First-principles data

## CrCo4Rh2Pd (P-4m2)
PBEsol results
remark: doubtful; another spin order may be lower
magnetic moment: 5.38 μB per formula unit